Calculated properties

DFT-r2SCAN gives Pt7CuGe2 (Cm) an average Cu-site bond length (11 nearest neighbors) of 2.762 Å.